Simulation summary

Ti3AgC (Cmcm); DFT (r2SCAN); states at the Fermi level per eV per atom of its element (Ti 3d): 1.10; states at the Fermi level per eV per atom of its element (Ag 4d): 0.11; states at the Fermi level per eV per atom of its element (C 2p): 0.063
La2MgAg3 (P-3m1, #164); DFT (r2SCAN); states at the Fermi level per eV per atom of its element (La 5d): 1.35; states at the Fermi level per eV per atom of its element (La 4f): 0.12; states at the Fermi level per eV per atom of its element (Ag 4d): 0.062
Sc2ZrSn (P4/mmm, #123); DFT (r2SCAN); states at the Fermi level per eV per atom of its element (Sc 3d): 0.87; states at the Fermi level per eV per atom of its element (Zr 4d): 1.17; states at the Fermi level per eV per atom of its element (Sn 5s): 0.007; states at the Fermi level per eV per atom of its element (Sn 5p): 0.18
Sr3Pd2Zn (Pnma, #62); DFT (r2SCAN); states at the Fermi level per eV per atom of its element (Sr 4d): 0.53; states at the Fermi level per eV per atom of its element (Pd 4d): 0.11; states at the Fermi level per eV per atom of its element (Zn 3d): 0.007
Sr2Zn15In2 (R-3m); DFT (r2SCAN); states at the Fermi level per eV per atom of its element (Sr 4d): 0.53; states at the Fermi level per eV per atom of its element (Zn 3d): 0.005; states at the Fermi level per eV per atom of its element (In 5s): 0.025; states at the Fermi level per eV per atom of its element (In 5p): 0.25
BaLaZn4 (P6/mmm); DFT (r2SCAN); states at the Fermi level per eV per atom of its element (Ba 5d): 1.20; states at the Fermi level per eV per atom of its element (La 5d): 1.60; states at the Fermi level per eV per atom of its element (La 4f): 0.25; states at the Fermi level per eV per atom of its element (Zn 3d): 0.008
La2Co3 (Cmce); DFT (r2SCAN); states at the Fermi level per eV per atom of its element (La 5d): 0.66; states at the Fermi level per eV per atom of its element (La 4f): 0.086; states at the Fermi level per eV per atom of its element (Co 3d): 0.46
BaCa2Si6 (Immm, #71); DFT (r2SCAN); states at the Fermi level per eV per atom of its element (Ba 5d): 0.11; states at the Fermi level per eV per atom of its element (Ca 3d): 0.13; states at the Fermi level per eV per atom of its element (Si 3p): 0.13
CuNiSeS (R3m, #160); DFT (r2SCAN); states at the Fermi level per eV per atom of its element (Cu 3d): 0.42; states at the Fermi level per eV per atom of its element (Ni 3d): 1.01; states at the Fermi level per eV per atom of its element (Se 4p): 0.59; states at the Fermi level per eV per atom of its element (S 3p): 0.61
RuIrSi2 (Cm, #8); DFT (r2SCAN); states at the Fermi level per eV per atom of its element (Ru 4d): 0.48; states at the Fermi level per eV per atom of its element (Ir 5d): 0.34; states at the Fermi level per eV per atom of its element (Si 3p): 0.11
YRh2Ge2 (I4/mmm, #139); DFT (r2SCAN); states at the Fermi level per eV per atom of its element (Y 4d): 0.71; states at the Fermi level per eV per atom of its element (Rh 4d): 0.50; states at the Fermi level per eV per atom of its element (Ge 4s): 0.023; states at the Fermi level per eV per atom of its element (Ge 4p): 0.25
La3Pd2Al7 (R-3m, #166); DFT (r2SCAN); states at the Fermi level per eV per atom of its element (La 5d): 0.68; states at the Fermi level per eV per atom of its element (La 4f): 0.073; states at the Fermi level per eV per atom of its element (Pd 4d): 0.16; states at the Fermi level per eV per atom of its element (Al 3p): 0.30
CoNb2S6 (P-1, #2); r2SCAN+rVV10; states at the Fermi level per eV per atom of its element (Co 3d): 0.16; states at the Fermi level per eV per atom of its element (Nb 4d): 0.26; states at the Fermi level per eV per atom of its element (S 3p): 0.061
Pd3Cu (I4/mmm, #139); DFT (r2SCAN); states at the Fermi level per eV per atom of its element (Pd 4d): 1.24; states at the Fermi level per eV per atom of its element (Cu 3d): 0.26
Zr2Ir2Ga (C2/c, #15); DFT (r2SCAN); states at the Fermi level per eV per atom of its element (Zr 4d): 0.90; states at the Fermi level per eV per atom of its element (Ir 5d): 0.37; states at the Fermi level per eV per atom of its element (Ga 4s): 0.037; states at the Fermi level per eV per atom of its element (Ga 4p): 0.43
molybdenum nickel boride (Immm, #71); DFT (r2SCAN); states at the Fermi level per eV per atom of its element (Mo 4d): 0.57; states at the Fermi level per eV per atom of its element (Ni 3d): 0.40; states at the Fermi level per eV per atom of its element (B 2p): 0.069
Y4RuAl (C2/c); DFT (r2SCAN); states at the Fermi level per eV per atom of its element (Y 4d): 0.91; states at the Fermi level per eV per atom of its element (Ru 4d): 0.39; states at the Fermi level per eV per atom of its element (Al 3p): 0.52
Sc2Ni3B6 (Cmmm, #65); DFT (r2SCAN); states at the Fermi level per eV per atom of its element (Sc 3d): 0.57; states at the Fermi level per eV per atom of its element (Ni 3d): 0.66; states at the Fermi level per eV per atom of its element (B 2p): 0.18
YCo9Ge4 (I4/mcm, #140); DFT (r2SCAN); states at the Fermi level per eV per atom of its element (Y 4d): 0.47; states at the Fermi level per eV per atom of its element (Co 3d): 0.67; states at the Fermi level per eV per atom of its element (Ge 4s): 0.037; states at the Fermi level per eV per atom of its element (Ge 4p): 0.26
La4GeCBi (Cmcm, #63); DFT (r2SCAN); states at the Fermi level per eV per atom of its element (La 5d): 0.65; states at the Fermi level per eV per atom of its element (La 4f): 0.079; states at the Fermi level per eV per atom of its element (Ge 4s): 0.007; states at the Fermi level per eV per atom of its element (Ge 4p): 0.13; states at the Fermi level per eV per atom of its element (C 2p): 0.082; states at the Fermi level per eV per atom of its element (Bi 6s): 0.006
Hf6MnTe2 (P-62m); DFT (r2SCAN); states at the Fermi level per eV per atom of its element (Hf 5d): 0.58; states at the Fermi level per eV per atom of its element (Mn 3d): 0.52; states at the Fermi level per eV per atom of its element (Te 5s): 0.009; states at the Fermi level per eV per atom of its element (Te 5p): 0.039
Sc6Mg2CO (Fm-3m, #225); DFT (r2SCAN); states at the Fermi level per eV per atom of its element (Sc 3d): 1.13; states at the Fermi level per eV per atom of its element (C 2p): 0.035; states at the Fermi level per eV per atom of its element (O 2p): 0.009
Zr12In3Bi (Pmmm, #47); DFT (r2SCAN); states at the Fermi level per eV per atom of its element (Zr 4d): 1.05; states at the Fermi level per eV per atom of its element (In 5s): 0.032; states at the Fermi level per eV per atom of its element (In 5p): 0.29; states at the Fermi level per eV per atom of its element (Bi 6s): 0.029; states at the Fermi level per eV per atom of its element (Bi 6p): 0.26
ScIrSn (P-62m, #189); DFT (r2SCAN); states at the Fermi level per eV per atom of its element (Sc 3d): 0.43; states at the Fermi level per eV per atom of its element (Ir 5d): 0.41; states at the Fermi level per eV per atom of its element (Sn 5s): 0.015; states at the Fermi level per eV per atom of its element (Sn 5p): 0.39